Calculated properties

At the DFT (r2SCAN) level, Nb3Pd [Pm-3n] shows a unit cell volume of 138.4 Å³, a number of formula units Z of 2 and a volume per atom of 17.30 Å³. According to DFT-PBE, Ho3Co11B4 [P6/mmm] has a cell volume of 211.5 Å³ and a number of formula units Z of 1. At the DFT (r2SCAN) level, NbV7S14 [P-3] shows a volume of the conventional unit cell (Z = 1) of 397.3 Å³. At the DFT-PBEsol level, Sr3SSe2 [Immm] shows a unit-cell volume (Z = 2) of 345.4 Å³ and a volume per atom of 28.78 Å³. At the SevenNet-l3i5 (machine-learned potential) level, SrAg2ZrTe4 [Cmm2] shows a unit cell volume of 533.8 Å³ and a number of atoms in the cell of 16. According to DFT (r2SCAN), NdDy3S6 [P2_1/m] has a unit cell volume (Z = 2) of 473.4 Å³. At the DFT (r2SCAN) level, NaGa3Al [P6/mmm] shows a unit-cell volume of 189.6 Å³, a number of atoms in the cell of 10 and a volume per atom of 18.96 Å³. According to DFT (LDA), hexagonal CdTe has a conventional cell volume (4 atoms) of 134.3 Å³ and a volume per atom of 33.57 Å³. At the MACE-MPA-0+D3(BJ) (machine-learned potential) level, zinc-blende CdS shows a volume of the conventional unit cell of 202.5 Å³, a number of formula units Z of 4 and a volume per atom of 25.32 Å³. At the PET-OMat-S (machine-learned potential) level, Nb4CN4 [I4/m] shows a unit cell volume (18 atoms) of 212.5 Å³ and a volume per atom of 11.81 Å³. At the PET-OMAD-S (machine-learned potential) level, Nb5Se4 [I4/m] shows a unit cell volume (18 atoms) of 330.2 Å³. According to MACE-MPA-0 (machine-learned potential), InGa2SbAs2 [P3m1] has a conventional cell volume (Z = 1) of 167.2 Å³.